Computed values

- Al7C3N3 (P6_3mc): DFT (r2SCAN) isochoric heat capacity (50 K) 6 J/(mol K), isochoric heat capacity (100 K) 47 J/(mol K), isochoric heat capacity (200 K) 143 J/(mol K), isochoric heat capacity (298 K) 208 J/(mol K), isochoric heat capacity (600 K) 285 J/(mol K), isochoric heat capacity (1000 K) 309 J/(mol K)